Tl₂PbMnCl₈ [P2/m, monoclinic] was studied in HSE, where its calculated least direct gap equals 0.53 eV.
Within HSE06+SOC, electrons in GeNb₂O₆ [Cc, monoclinic] is found to have a Seebeck coefficient at 300 K (doping 1e+18 per cm³) of -704 μV/K, a Seebeck coefficient at 300 K (doping 1e+19 per cm³) of -505 μV/K, a Seebeck coefficient at 300 K (doping 1e+20 per cm³) of -310 μV/K and a Seebeck coefficient at 300 K (doping 1e+21 per cm³) of -127 μV/K.